Simulation summary

Task: estimate the DFT-r2SCAN result for Y2Co3ZnGe4 (P-4m2).
Answer: energy above hull 48 meV/atom, cohesive energy 4.43 eV/atom, states at Fermi level 0.49 per eV per atom, unenhanced Sommerfeld coefficient 11.5 mJ/(mol K²) and density 7.26 g/cm³

Q: What does r2SCAN+rVV10 give for Y₄NCl₆ (No. 55)?
A: The energy above hull is 42 meV/atom, the cohesive energy is 5.09 eV/atom, the states at Fermi level is 0.25 per eV per atom, the unenhanced Sommerfeld coefficient is 6.4 mJ/(mol K²) and the density is 3.41 g/cm³.

Q: What does DFT-r2SCAN give for Mg₆PtAu₂ (No. 71)?
A: The energy above hull is 72 meV/atom, the cohesive energy is 3.05 eV/atom, the states at Fermi level is 0.43 per eV per atom, the unenhanced Sommerfeld coefficient is 9.09 mJ/(mol K²), the density is 6.38 g/cm³ and the formation energy with spin-orbit coupling is -0.519 eV/atom.

Task: estimate the DFT-r2SCAN result for LaMnOTe₂ (No. 12).
Answer: energy above hull 61 meV/atom, cohesive energy 4.74 eV/atom, states at Fermi level 0.23 per eV per atom, unenhanced Sommerfeld coefficient 2.70 mJ/(mol K²), density 6.60 g/cm³ and formation energy with spin-orbit coupling -1.830 eV/atom

Q: What does DFT-r2SCAN give for Fe₃Se₄ (No. 2)?
A: The energy above hull is 108 meV/atom, the cohesive energy is 3.75 eV/atom, the states at Fermi level is 0.31 per eV per atom, the unenhanced Sommerfeld coefficient is 5.11 mJ/(mol K²) and the density is 5.56 g/cm³.
Measurements on Fe3Se4 (monoclinic, pseudo NiAs type, C2/m) find a density of 6.52 g/cm³ (powder, 293 K, X-ray density from cell, neutron diffraction).

Task: estimate the DFT-r2SCAN result for NbNiRh (Amm2).
Answer: energy above hull 51 meV/atom, cohesive energy 5.86 eV/atom, states at Fermi level 0.52 per eV per atom, unenhanced Sommerfeld coefficient 3.69 mJ/(mol K²) and density 10.03 g/cm³

Q: What does DFT-r2SCAN give for CaCuGa₄ (No. 63)?
A: The energy above hull is 46 meV/atom, the cohesive energy is 3.22 eV/atom, the states at Fermi level is 0.24 per eV per atom, the unenhanced Sommerfeld coefficient is 3.42 mJ/(mol K²) and the density is 5.97 g/cm³.

Task: estimate the DFT-r2SCAN result for ScSn (No. 62).
Answer: energy above hull 67 meV/atom, cohesive energy 4.27 eV/atom, states at Fermi level 0.50 per eV per atom, unenhanced Sommerfeld coefficient 2.36 mJ/(mol K²), density 5.72 g/cm³ and formation energy with spin-orbit coupling -0.630 eV/atom

Task: estimate the DFT-r2SCAN result for VNiAu (I4mm).
Answer: energy above hull 85 meV/atom, cohesive energy 4.36 eV/atom, states at Fermi level 0.49 per eV per atom, unenhanced Sommerfeld coefficient 3.45 mJ/(mol K²), density 12.3 g/cm³ and formation energy with spin-orbit coupling -0.137 eV/atom

Q: What does DFT-r2SCAN give for Fe₄Pd₅Cu (No. 123)?
A: The energy above hull is 20 meV/atom, the cohesive energy is 4.43 eV/atom, the states at Fermi level is 0.63 per eV per atom, the unenhanced Sommerfeld coefficient is 15.0 mJ/(mol K²) and the density is 9.98 g/cm³.

Task: estimate the DFT-r2SCAN result for CaMg₂Rh₂ (No. 127).
Answer: energy above hull 73 meV/atom, cohesive energy 3.64 eV/atom, states at Fermi level 0.30 per eV per atom, unenhanced Sommerfeld coefficient 3.50 mJ/(mol K²) and density 5.53 g/cm³

Task: estimate the r2SCAN+rVV10 result for NiBi₂ (No. 12).
Answer: energy above hull 1 meV/atom, cohesive energy 3.33 eV/atom, states at Fermi level 0.45 per eV per atom, unenhanced Sommerfeld coefficient 3.21 mJ/(mol K²), density 11.24 g/cm³ and formation energy with spin-orbit coupling 0.049 eV/atom

Task: estimate the DFT-r2SCAN result for Ag₃Zn₂Ga₆ (No. 166).
Answer: energy above hull 90 meV/atom, cohesive energy 2.53 eV/atom, states at Fermi level 0.30 per eV per atom, unenhanced Sommerfeld coefficient 7.8 mJ/(mol K²) and density 7.84 g/cm³

Q: What does r2SCAN+rVV10 give for Sr₃Ag₂Bi₄ (No. 12)?
A: The energy above hull is 72 meV/atom, the cohesive energy is 3.13 eV/atom, the states at Fermi level is 0.09 per eV per atom, the unenhanced Sommerfeld coefficient is 1.89 mJ/(mol K²), the density is 7.80 g/cm³ and the formation energy with spin-orbit coupling is -0.639 eV/atom.

Q: What does DFT-r2SCAN give for TiPt₃ (No. 59)?
A: The energy above hull is 42 meV/atom, the cohesive energy is 6.31 eV/atom, the states at Fermi level is 0.38 per eV per atom, the unenhanced Sommerfeld coefficient is 3.60 mJ/(mol K²), the density is 17.4 g/cm³ and the formation energy with spin-orbit coupling is -0.857 eV/atom.

Task: estimate the DFT-r2SCAN result for PtB (P-3m1).
Answer: energy above hull 9 meV/atom, cohesive energy 6.14 eV/atom, states at Fermi level 0.08 per eV per atom, unenhanced Sommerfeld coefficient 0.40 mJ/(mol K²), density 14.73 g/cm³ and formation energy with spin-orbit coupling -0.191 eV/atom
Experiment gives PtB (hexagonal, P63/mmc) a density of 17.25 g/cm³ (theoretical density).

Q: What does DFT-r2SCAN give for Ca₈Rh₃Ag₂ (No. 65)?
A: The energy above hull is 80 meV/atom, the cohesive energy is 3.24 eV/atom, the states at Fermi level is 0.35 per eV per atom, the unenhanced Sommerfeld coefficient is 10.8 mJ/(mol K²) and the density is 3.97 g/cm³.

Task: estimate the DFT-r2SCAN result for Mo₃Rh₂Pt₂ (No. 2).
Answer: energy above hull 90 meV/atom, cohesive energy 5.81 eV/atom, states at Fermi level 0.78 per eV per atom, unenhanced Sommerfeld coefficient 12.88 mJ/(mol K²), density 14.12 g/cm³ and formation energy with spin-orbit coupling -0.215 eV/atom

Task: estimate the DFT-r2SCAN result for VWP₂ (No. 164).
Answer: energy above hull 41 meV/atom, cohesive energy 5.52 eV/atom, states at Fermi level 0.47 per eV per atom, unenhanced Sommerfeld coefficient 4.40 mJ/(mol K²), density 8.92 g/cm³ and formation energy with spin-orbit coupling -0.650 eV/atom

Q: What does DFT-r2SCAN give for Li₂BaCu₂P₂ (No. 166)?
A: The energy above hull is 0.0 meV/atom, the cohesive energy is 3.58 eV/atom, the states at Fermi level is 0.15 per eV per atom, the unenhanced Sommerfeld coefficient is 2.52 mJ/(mol K²) and the density is 4.64 g/cm³.

Task: estimate the DFT-r2SCAN result for Cs₂AlTe₃O₁₂ (No. 166).
Answer: energy above hull 7 meV/atom, cohesive energy 4.08 eV/atom, states at Fermi level 0.30 per eV per atom, unenhanced Sommerfeld coefficient 12.6 mJ/(mol K²), density 5.62 g/cm³ and formation energy with spin-orbit coupling -1.520 eV/atom

Q: What does DFT-r2SCAN give for Sc₄SnSbO (No. 63)?
A: The energy above hull is 81 meV/atom, the cohesive energy is 5.03 eV/atom, the states at Fermi level is 0.61 per eV per atom, the unenhanced Sommerfeld coefficient is 10.08 mJ/(mol K²), the density is 5.14 g/cm³ and the formation energy with spin-orbit coupling is -1.495 eV/atom.

Q: What does DFT-r2SCAN give for RbK₆NaO (No. 1)?
A: The energy above hull is 43 meV/atom, the cohesive energy is 1.46 eV/atom, the states at Fermi level is 0.54 per eV per atom, the unenhanced Sommerfeld coefficient is 11.43 mJ/(mol K²) and the density is 1.18 g/cm³.

Q: What does DFT-r2SCAN give for Y4Co7Sn6 (Im-3m)?
A: The energy above hull is 144 meV/atom, the cohesive energy is 4.35 eV/atom, the states at Fermi level is 0.40 per eV per atom, the unenhanced Sommerfeld coefficient is 16.1 mJ/(mol K²), the density is 7.68 g/cm³ and the formation energy with spin-orbit coupling is -0.284 eV/atom.